Simulation summary

Formula & Space group & System & Theory & Remark & Result \\
\hline
Nb3C4 & Immm & lattice parameters set to Nb3B4 values & r²SCAN & - & density of states N(E) averaged over approximately EF ± 0.2 eV 0.400 states/eV per atom; Hill shear modulus 99.20 GPa; modulus of elasticity (Hill average) 265.1 GPa; isotropic Poisson ratio (VRH) 0.337; speed of sound (longitudinal, polycrystalline) 7.370 km/s; shear sound speed (polycrystalline) 3.658 km/s \\
Sc2CuPd & Fm-3m & - & r²SCAN & - & density of states N(E) averaged over approximately EF ± 0.2 eV 0.664 states/eV per atom; Fermi-surface average of vF 5.548 10⁵ m/s; Hill shear modulus 39.43 GPa; modulus of elasticity (Hill average) 105.3 GPa; C11 150.6 GPa; C12 84.86 GPa \\
CuBaSO & Pmmm & - & PBEsol & - & density of states N(E) averaged over approximately EF ± 0.2 eV 0.407 states/eV per atom; Fermi-surface average of vF 4.386 10⁵ m/s \\
ZnAg2 & I4/mmm & (100) plane strained biaxially by +2.4% & HSE06 & - & density of states N(E) averaged over approximately EF ± 0.2 eV 0.245 states/eV per atom; Fermi-surface average of vF 13.50 10⁵ m/s; direction-averaged in-plane stress σip (positive for tension) 1.087 GPa \\
VNi5 & - & (110) film, about 9 Å thick ({311} on the underlying cubic axes) & vdW-DF2 & - & density of states N(E) averaged over approximately EF ± 0.2 eV 0.997 states/eV per atom \\
InPd3Au2 & P-6m2 & - & vdW-DF-cx & - & density of states N(E) averaged over approximately EF ± 0.2 eV 1.264 states/eV per atom \\
ZrPd2Sb & P63/mmc & (10-10) surface, 11.5 Å film & BEEF-vdW & - & density of states N(E) averaged over approximately EF ± 0.2 eV 0.459 states/eV per atom \\
Nb3VP4 & P3m1 & - & r²SCAN & - & density of states N(E) averaged over approximately EF ± 0.2 eV 0.629 states/eV per atom; Hill shear modulus 93.52 GPa; modulus of elasticity (Hill average) 238.4 GPa; C11 263.2 GPa; C12 98.06 GPa; C13 152.0 GPa \\
GaBNSb & P3m1 & (0001) plane strained biaxially by +2.4% & HISS & - & density of states N(E) averaged over approximately EF ± 0.2 eV 0.083 states/eV per atom \\
AgAuSc & - & (110)-cut slab, roughly 7 Å in thickness, outermost Ag sites occupied by Pd & r²SCAN & doubtful & density of states N(E) averaged over approximately EF ± 0.2 eV 0.552 states/eV per atom \\
TiVS4 & P2/m & on the lattice of HfVS4 & LDA & - & density of states N(E) averaged over approximately EF ± 0.2 eV 0.680 states/eV per atom; spin polarization around the Fermi energy 78.86 %; largest atomic spin magnetic moment 0.960 μB \\
Ba4AgAu2Bi & R-3m & on the lattice of Ca4AgAu2Bi & PBEsol & - & density of states N(E) averaged over approximately EF ± 0.2 eV 0.424 states/eV per atom \\
SnCu2Y & Fm-3m & - & AM05 & - & density of states N(E) averaged over approximately EF ± 0.2 eV 0.268 states/eV per atom; Fermi-surface average of vF 9.128 10⁵ m/s \\
PdMo3 & Pm-3n & lattice parameters set to Nb3Pd values & LDA & - & density of states N(E) averaged over approximately EF ± 0.2 eV 1.218 states/eV per atom \\
Sc3As2Se & Immm & - & HSE06 & - & density of states N(E) averaged over approximately EF ± 0.2 eV 0.245 states/eV per atom \\
Pt4Cu3 & R3 & -1% uniaxial strain along [1-100] & PBEsol & - & density of states N(E) averaged over approximately EF ± 0.2 eV 0.806 states/eV per atom; E(ε) − E(0) 1.037 meV per atom; uniaxial stress (tension positive) -2.050 GPa \\
AlHf2 & I4/mcm & - & OFR2 & - & density of states N(E) averaged over approximately EF ± 0.2 eV 1.011 states/eV per atom \\
Y3Ru2In & P4/mmm & - & r²SCAN & - & density of states N(E) averaged over approximately EF ± 0.2 eV 0.505 states/eV per atom \\
ordered Hf0.8Zr0.2 & I4/m & lattice parameters set to Sc4Zr values & HISS & - & density of states N(E) averaged over approximately EF ± 0.2 eV 0.975 states/eV per atom \\
Hf4RhGa & P4/mmm & - & PBEsol & - & density of states N(E) averaged over approximately EF ± 0.2 eV 0.576 states/eV per atom; Drude ħω_p (rms average over x, y and z) 4.201 eV; basal-plane Drude plasma energy ħω_p 4.717 eV; c-axis unscreened plasma energy 2.904 eV; ρ × λ (directional average) 14.25 10⁻¹⁶ Ω m²; basal-plane resistivity scaling figure of merit (ρ0λ) 11.46 10⁻¹⁶ Ω m² \\
W2Al & P-3m1 & - & HISS+SOC & - & density of states N(E) averaged over approximately EF ± 0.2 eV 0.391 states/eV per atom; Fermi-surface average of vF 6.928 10⁵ m/s \\
Ti2Ru7 & Fmmm & on the lattice of Ti2Al7 & PBEsol & - & density of states N(E) averaged over approximately EF ± 0.2 eV 1.560 states/eV per atom \\
Ti7Te & Fm-3m & at 12 GPa & PBEsol & - & density of states N(E) averaged over approximately EF ± 0.2 eV 1.205 states/eV per atom \\
LaZnAl & Imm2 & - & r²SCAN-L & - & density of states N(E) averaged over approximately EF ± 0.2 eV 0.510 states/eV per atom \\
Cu2ScInO2Te2 & P4mm & under an applied pressure of 15 GPa & r²SCAN & - & density of states N(E) averaged over approximately EF ± 0.2 eV 0.195 states/eV per atom \\
CuAl2-type Ta2Ni & I4/mcm & on the lattice of Ta2Si & HSE06 & - & density of states N(E) averaged over approximately EF ± 0.2 eV 0.712 states/eV per atom \\
ScLuSi & I4/mmm & - & PBEsol+U & - & density of states N(E) averaged over approximately EF ± 0.2 eV 1.196 states/eV per atom \\
Nb2Si & I4/mcm & - & r²SCAN+SOC & - & density of states N(E) averaged over approximately EF ± 0.2 eV 0.629 states/eV per atom \\
Au2Zr (1 0 0) surface & I4/mmm & 5.3 Å thick & HISS & doubtful & density of states N(E) averaged over approximately EF ± 0.2 eV 0.389 states/eV per atom \\
Zr4NbC3N2 & R-3m & - & SG4 & - & density of states N(E) averaged over approximately EF ± 0.2 eV 0.230 states/eV per atom \\
YAlSi & P-62m & (10-10) surface, 6.0 Å film & PBEsol & - & density of states N(E) averaged over approximately EF ± 0.2 eV 0.409 states/eV per atom \\
Fe6CN2 & P-31m & under an applied pressure of 15 GPa & r²SCAN & - & density of states N(E) averaged over approximately EF ± 0.2 eV 0.657 states/eV per atom; spin polarization around the Fermi energy -45.20 %; largest atomic spin magnetic moment 2.396 μB \\